MgCd4S5 (R3m)
functional: hybrid DFT (HSE06)
conventional cell volume (hexagonal axes): 748.5 Å³
number of formula units Z: 3